Calculated properties

Q: What does r²SCAN give for hexagonal HfZrGeC in No. 187?
A: The ⟨V_Bader⟩(Hf) is 13.1 Å3, the ⟨V_Bader⟩(Zr) is 13.6 Å3, the ⟨V_Bader⟩(Ge) is 23.8 Å3 and the ⟨V_Bader⟩(C) is 14.3 Å3.

Q: What does HSE give for 9R perovskite BaSiO₃ (-4.5% uniaxial strain parallel to [1-100])?
A: The computed E_g is 5.6 eV.

Task: estimate the HSE06 + spin-orbit coupling result for holes in CsAs3O8 in C2/c.
Answer: Seebeck coefficient (1e+18 cm⁻³ doping, 300 K) 633 uV/K, Seebeck coefficient (1e+19 cm⁻³ doping, 300 K) 436 uV/K, Seebeck coefficient (1e+20 cm⁻³ doping, 300 K) 242 uV/K and Seebeck coefficient (1e+21 cm⁻³ doping, 300 K) 73 uV/K

Task: estimate the r²SCAN with HSE06 band edges result for O vacancy in rock-salt CaO in Fm-3m (in the growth that favours it most) (remark: further charges may be stable).
Answer: defect formation energy at mid-gap -0.35 eV